Computed values

Crystal & Space group & Method & Result \\
\hline
KBe4P3 (potassium beryllium phosphide) & P-43m & DFT-r2SCAN & unit cell volume 140.2 Å³; number of atoms in the cell 8 \\
Fe-Pt-Ni compound Fe2PtNi & Pmmm & DFT-PBE & unit cell volume 50.90 Å³; number of formula units Z 1; volume per atom 12.72 Å³ \\
Sn4AsI2Br3 & C2/m & DFT-PBEsol & volume of the unit cell (20 atoms) 667.4 Å³ \\
Sc2InBiO6 (scandium indium bismuth oxide) & Cm & DFT-PBEsol & cell volume V 251.8 Å³; number of atoms in the cell 20; volume per atom 12.59 Å³ \\
ordered MgI1.25Br0.75 & Cm & PBE+D3(BJ) & unit cell volume 746.5 Å³; number of atoms in the cell 24 \\
Na2LuYS4 & R-3m & DFT-r2SCAN & conventional cell volume (hexagonal axes) 530.9 Å³; number of formula units Z 3; volume per atom 22.12 Å³ \\
HgSiSbH & P3m1 & r²SCAN+rVV10 & volume of the conventional unit cell (4 atoms) 104.8 Å³; volume per atom 26.20 Å³ \\
Ni (nickel) & I4/mmm & DFT-PBE & unit-cell volume (2 atoms) 22.03 Å³ \\
Cu3Co2V2O10 (copper cobalt vanadium oxide) & P-3m1 & DFT-r2SCAN & unit cell volume (17 atoms) 291.7 Å³; volume per atom 17.16 Å³ \\
Ga2HfO3 (gallium hafnium oxide) & Pc & DFT-r2SCAN & cell volume 652.8 Å³; number of formula units Z 8; volume per atom 13.60 Å³ \\
NaGdSe2 (sodium gadolinium selenide) & R-3m & PBEsol0 & unit cell volume (hexagonal axes, Z = 3) 305.7 Å³ \\
MgSn2Se3 (magnesium tin selenide) & P-3m1 & SCAN+rVV10 & cell volume V 149.6 Å³; number of formula units Z 1 \\